## monoclinic Ca2 Cu1 Ga2 (#12)
r2SCAN results
shear modulus: 26.4 GPa
Young's modulus: 67.7 GPa
Poisson ratio: 0.28
density: 4.27 g/cm³
hydrostatic bulk modulus: 51.6 GPa
universal anisotropy index: 0.38